Simulation summary

According to r2SCAN+rVV10, Ba<sub>2</sub>Sr<sub>2</sub>MgCdMo<sub>2</sub>O<sub>12</sub>(0001) in R-3 (remark: may be polar) has a surface energy per unit area of 1.7 J/m².

At the r2SCAN+U level, Rb<sub>2</sub>Cu<sub>3</sub>CrF<sub>12</sub> in C2/m shows a magnetisation μ<sub>0M</sub> of 0.13 T.

According to DFT-r2SCAN, LiLaOS in P4/nmm has a volume per atom of 18 Å³/atom.

According to r2SCAN with HSE06 band edges, C on Sb's site in Zn2Si2SbAs3 in C2 (in the growth that favours it most) has a charge-state +1 formation energy (E<sub>F</sub> at the VB maximum) of 3.00 eV, a charge-state 0 formation energy (E<sub>F</sub> at the VB maximum) of 2.53 eV and a charge-state -1 formation energy (E<sub>F</sub> at the VB maximum) of 2.55 eV.

According to DFT-r2SCAN, LaMn<sub>4</sub>Al<sub>8</sub> in I4/mmm has a La 5d PDOS at E<sub>F</sub> (states/eV/La atom) of 0.31, a La 4f PDOS at E<sub>F</sub> (states/eV/La atom) of 0.082, a Mn 3d PDOS at E<sub>F</sub> (states/eV/Mn atom) of 0.54 and an Al 3p PDOS at E<sub>F</sub> (states/eV/Al atom) of 0.16.

At the DFT-r2SCAN level, HfCuGa in P6<sub>3</sub>mc shows a ρ<sub>calc</sub> of 10.72 g/cm³, a decomposition energy (negative if stable) of -38 meV/atom, a cohesive energy of the solid of 4.83 eV per atom and a N(E<sub>F</sub>) of 0.19 per eV per atom.

At the DFT-r2SCAN level, Ca<sub>2</sub>SnF<sub>8</sub> in C2/m (lattice fixed to that of Sr<sub>2</sub>SnF<sub>8</sub>) shows a calculated E<sub>g</sub> (direct) of 5.386 eV.

According to LDA+U, W<sub>2</sub>CrSe<sub>4</sub>Te<sub>2</sub> in P3m1 (uniaxial strain ε = -2.4% along [0001]) (remark: not the ground state; doubtful) has an elastic strain energy of 1.907 meV/atom and an axial stress under uniaxial loading (tensile positive) of -1.236 GPa.

According to DFT-r2SCAN, Sc<sub>3</sub>Hf<sub>3</sub>FeBi<sub>2</sub> in P-62m has a modulus of the bismuth nuclear quadrupole coupling e²Qq/h of 10.7 MHz and a maximum bismuth nuclear quadrupole resonance (NQR) frequency of 1.78 MHz.

According to DFT-HSE06, AlSi<sub>2</sub>P in I-42d has a calculated minimum direct energy gap of 1.19 eV, a ρ<sub>calc</sub> of 2.30 g/cm³ and a decomposition energy (negative if stable) of 360 meV/atom.

According to mBEEF, Ag4Si2TeSSe4 in #26 (superlattice period 2 + 2) has a median energy of optical transitions of 4.866 eV.

At the DFT-PBEsol level, Ba<sub>3</sub>Sr<sub>4</sub>Ge<sub>13</sub> in P2<sub>1</sub>/m shows an E<sub>form</sub> of -0.5 eV per atom.